Computed values

1. NaCuO₂ (sodium cuprate(III)) (space group Cmcm): r2SCAN+U lattice thermal conductivity along a at 300 K by the Boltzmann equation in r2SCAN+U 3.80 W/(m K), lattice thermal conductivity along b at 300 K by the Boltzmann equation in r2SCAN+U 4.58 W/(m K), lattice thermal conductivity along c at 300 K by the Boltzmann equation in r2SCAN+U 16.38 W/(m K), lattice thermal conductivity in its best direction at 300 K by the Boltzmann equation in r2SCAN+U 16.38 W/(m K), free path beyond which half of the heat is carried at 300 K by the Boltzmann equation in r2SCAN+U 9.2 nm, mean lattice thermal conductivity with one isotope of each element at 300 K by the Boltzmann equation in r2SCAN+U 8.32 W/(m K)